r²SCAN+D3(BJ) gives cadmium(II) telluride [Pnma] a unit cell volume of 267.4 Å³ and a number of atoms in the cell of 8.

MACE-MPA-0 (machine-learned potential) predicts that Bi4Se4ICl3 [Pm] has a unit cell volume of 394.4 Å³ and a number of formula units Z of 1.

r²SCAN+rVV10 gives Mg4Te3Se [R32] a unit cell volume (hexagonal axes) of 2799 Å³ and a number of formula units Z of 9.

PET-MAD-S 1.6 (machine-learned potential) predicts that zinc-blende SiGe [F-43m] has a unit cell volume of 171.3 Å³, a number of atoms in the cell of 8 and a volume per atom of 21.41 Å³.

DFT-LDA predicts that Ba3O2S [I4/mmm] has a unit cell volume (Z = 2) of 293.7 Å³ and a volume per atom of 24.48 Å³.

r²SCAN+rVV10 predicts that SnBa2Te3 [Imm2] has a unit cell volume (Z = 2) of 482.3 Å³.

DFT (PBEsol) predicts that Al3CuTi4 [R3m] has a unit cell volume (hexagonal axes) of 377.1 Å³, a number of atoms in the cell of 24 and a volume per atom of 15.71 Å³.

DFT (PBE) gives aluminium tantalate [C2] a unit cell volume (36 atoms) of 422.3 Å³.

r2SCAN meta-GGA predicts that Li10Zr6S17 [C2/m] has a unit cell volume of 1214 Å³, a number of formula units Z of 2 and a volume per atom of 18.39 Å³.

r²SCAN+rVV10 gives PdSrF4 [I4/mcm] a unit cell volume of 356.9 Å³, a number of atoms in the cell of 24 and a volume per atom of 14.87 Å³.

mBEEF gives InSc2YP [P4/mmm] a unit cell volume (Z = 1) of 126.6 Å³.

PET-MAD-S 1.6+D3(BJ) (machine-learned potential) predicts that Na4InBr5 [I4/m] has a unit cell volume of 554.7 Å³ and a number of atoms in the cell of 20.

MS-PBEl gives ordered Mg1.75Cd0.25Si [P-43m] a unit cell volume (12 atoms) of 258.5 Å³.

HSE06 hybrid DFT predicts that AlCoSr2 [R3m] has a unit cell volume (hexagonal axes) of 379.0 Å³ and a number of atoms in the cell of 12.

r2SCAN meta-GGA gives ZrTa2Ru [Immm] a unit cell volume (8 atoms) of 141.8 Å³.

BEEF-vdW predicts that Pd4Os3 [C2/m] has a unit cell volume of 210.0 Å³, a number of atoms in the cell of 14 and a volume per atom of 15.00 Å³.

PBE+U gives IrNiLiO4 [P1] a unit cell volume (Z = 4) of 304.9 Å³ and a volume per atom of 10.89 Å³.

r²SCAN+rVV10 gives Cs2Te2 [Pbam] a unit cell volume of 350.0 Å³ and a number of formula units Z of 2.

WC gives AlN [Fm-3m] a unit cell volume (8 atoms) of 66.92 Å³.

r2SCAN meta-GGA predicts that Be3Ni2V [P6/mmm] has a unit cell volume (Z = 1) of 58.68 Å³.

CHGNet 0.3.0 (machine-learned potential) predicts that BiRuO3 [R3c] (remark: doubtful: it relaxed to a cell whose proportions differ from the given one's by over 8%) has a unit cell volume (hexagonal axes, Z = 6) of 384.5 Å³.

rev-vdW-DF2 gives Bi2Ga3SbSe6Te3 [P31m] a unit cell volume of 403.2 Å³ and a number of atoms in the cell of 15.

DFT (PBE) predicts that Ir2Co [P-3m1] has a unit cell volume (3 atoms) of 40.40 Å³ and a volume per atom of 13.47 Å³.

r2SCAN meta-GGA gives HfEuAs2 [R-3m] a unit cell volume (hexagonal axes, 12 atoms) of 280.3 Å³ and a volume per atom of 23.36 Å³.

r²SCAN0 predicts that ZnHg2MgTe4 [P3m1] has a unit cell volume of 261.7 Å³ and a number of formula units Z of 1.

PET-OMAD-S (machine-learned potential) gives ordered Ge1.5Si1.5N4 [R3] a unit cell volume (hexagonal axes) of 438.2 Å³, a number of atoms in the cell of 42 and a volume per atom of 10.43 Å³.

DFT-LDA gives Ga2Al2P2AsSb [Pmm2] a unit cell volume of 178.6 Å³ and a number of formula units Z of 1.

r²SCAN+rVV10 gives BaSbF5 [Pbcm] a unit cell volume of 474.6 Å³, a number of formula units Z of 4 and a volume per atom of 16.95 Å³.

r²SCAN+SOC predicts that Sc3Cu3SiSe8 [P-4] has a unit cell volume (15 atoms) of 369.4 Å³.

LAK predicts that InCu [P-6m2] has a unit cell volume of 37.64 Å³, a number of formula units Z of 1 and a volume per atom of 18.82 Å³.

AM05 gives ZnMg5S2Te4 [P3m1] a unit cell volume (12 atoms) of 354.5 Å³.

PBE+D3(BJ) predicts that alpha-caesium bifluoride [I4/mcm] has a unit cell volume (Z = 4) of 305.7 Å³.